First-principles data

Calculations on InIr2Ca8 in C2 with r2SCAN yield an energy above the ground-state hull of 62 meV per atom, a cohesive energy of 3.34 eV per atom, a density of states at the Fermi energy of 0.59 per eV per atom, an unrenormalized Sommerfeld coefficient γ0 of 15.4 mJ/(mol K²), a crystallographic density Dx of 3.93 g/cm3 and a formation energy with SOC of -0.290 eV per atom. Calculations on hexagonal promethium(III) oxide (Pm2O3) with r2SCAN yield an isochoric molar heat capacity at 50 K of 21.5 J/(mol K), an isochoric molar heat capacity at 100 K of 50.5 J/(mol K), an isochoric molar heat capacity at 200 K of 87.0 J/(mol K), an isochoric molar heat capacity at 298 K of 104.0 J/(mol K), an isochoric molar heat capacity at 600 K of 118.5 J/(mol K) and an isochoric molar heat capacity at 1000 K of 122.5 J/(mol K). Calculations on Au5Sn with 10 of 20 Au atoms replaced by Zn and 1 of 4 Sn atoms by Al with r2SCAN (remark: it fails the test of stability) yield an excess volume relative to the pure elements of 2.95 %, an enthalpy of formation of -0.159 eV/atom and an energy relative to the lowest-energy decomposition products of 0.062 eV/atom. Calculations on ScZrFeRu in F-43m with r2SCAN yield an energy above the ground-state hull of 158 meV per atom, a cohesive energy of 5.46 eV per atom, a density of states at the Fermi energy of 0.46 per eV per atom, an unrenormalized Sommerfeld coefficient γ0 of 4.32 mJ/(mol K²) and a crystallographic density Dx of 7.57 g/cm3. Calculations on Sn2RhNiCa2 in Pmc21 with r2SCAN yield an energy above the ground-state hull of 13 meV per atom, a cohesive energy of 4.08 eV per atom, a density of states at the Fermi energy of 0.49 per eV per atom, an unrenormalized Sommerfeld coefficient γ0 of 6.84 mJ/(mol K²), a crystallographic density Dx of 6.21 g/cm3 and a formation energy with SOC of -0.612 eV per atom. Calculations on Al7Ru in Cmmm with PET-OMAD-S (machine-learned potential) yield a lowest zone-center optical phonon frequency (negative if imaginary) of 106.4 cm⁻¹, a direction-averaged CLTE at room temperature of 20.81 ×10⁻⁶ K⁻¹, an average Grüneisen parameter at room temperature of 2.723, a Cp at room temperature of 188.08 J/(mol K) and a S_298.15 of 207.68 J/(mol K). Calculations on Pt2CaB2C in I4/mmm with r2SCAN yield an energy above the ground-state hull of 24 meV per atom, a cohesive energy of 6.17 eV per atom, a density of states at the Fermi energy of 0.13 per eV per atom, an unrenormalized Sommerfeld coefficient γ0 of 1.80 mJ/(mol K²), a crystallographic density Dx of 9.93 g/cm3 and a formation energy with SOC of -0.580 eV per atom. Calculations on Ga2Se5 in I4/m with r2SCAN+rVV10 yield a 50 K vibrational entropy of 35.0 J/(mol K), a 100 K vibrational entropy of 97.3 J/(mol K), a 200 K vibrational entropy of 193.9 J/(mol K), a 298 K vibrational entropy of 258.3 J/(mol K), a 600 K vibrational entropy of 377.3 J/(mol K) and a 1000 K vibrational entropy of 465.5 J/(mol K). Calculations on Bi2AgTeO8 in C2/m with r2SCAN yield an energy above the ground-state hull of 104 meV per atom, a cohesive energy of 3.58 eV per atom, a density of states at the Fermi energy of 0.28 per eV per atom, an unrenormalized Sommerfeld coefficient γ0 of 7.8 mJ/(mol K²), a crystallographic density Dx of 7.76 g/cm3 and a formation energy with SOC of -0.783 eV per atom. With r2SCAN, we obtain for TmPt2B in P6222 (remark: 4f levels left out) an energy above the ground-state hull of 0.0 meV per atom, a density of states at the Fermi energy of 0.19 per eV per atom, an unrenormalized Sommerfeld coefficient γ0 of 1.80 mJ/(mol K²), a crystallographic density Dx of 14.91 g/cm3 and a formation energy with SOC of -1.094 eV per atom. Calculations on Ir2La in Fd-3m with r2SCAN yield a 50 K vibrational entropy of 20.1 J/(mol K), a 100 K vibrational entropy of 55.2 J/(mol K), a 200 K vibrational entropy of 101.4 J/(mol K), a 298 K vibrational entropy of 130.2 J/(mol K), a 600 K vibrational entropy of 181.8 J/(mol K) and a 1000 K vibrational entropy of 219.9 J/(mol K). With r2SCAN, we obtain for Ga5Pd2Mg4 in P2/m an energy above the ground-state hull of 72 meV per atom, a cohesive energy of 2.99 eV per atom, a density of states at the Fermi energy of 0.32 per eV per atom, an unrenormalized Sommerfeld coefficient γ0 of 8.4 mJ/(mol K²) and a crystallographic density Dx of 5.69 g/cm3. Calculations on Zn2Rh4Sc2B in I4/mmm with PBEsol+DMFT yield a Sommerfeld parameter γ of 8.883 mJ/(mol K²). Calculations on an AlCoIr2(11-20) slab in P3m1 (film 5.4 angstroms in thickness) with PBEsol+DMFT yield a Sommerfeld parameter γ of 31.808 mJ/(mol K²). With PBEsol+DMFT, we obtain for GaAlMn6 in P4/mmm a Sommerfeld parameter γ of 144.64 mJ/(mol K²). Calculations on Ca3Rh2As2 in Pbcm with r2SCAN yield an energy above the ground-state hull of 0.0 meV per atom, a cohesive energy of 4.31 eV per atom, a density of states at the Fermi energy of 0.25 per eV per atom, an unrenormalized Sommerfeld coefficient γ0 of 4.06 mJ/(mol K²) and a crystallographic density Dx of 5.37 g/cm3.